With r2SCAN+rVV10 with HSE06 band edges, we obtain for the Li₂O(111)/TaBO₄(100) interface a valence band offset of Li₂O with respect to TaBO₄ of -0.614 eV and a conduction band offset of Li₂O with respect to TaBO₄ of 0.759 eV.
With DFT (r2SCAN), we obtain for Ca₄IrO₆ (R3̄c, #167) (at T = 600 K) a phonon frequency below which 50% of the heat is carried of 75 cm-1 and a phonon frequency below which 90% of the heat is carried of 269 cm-1.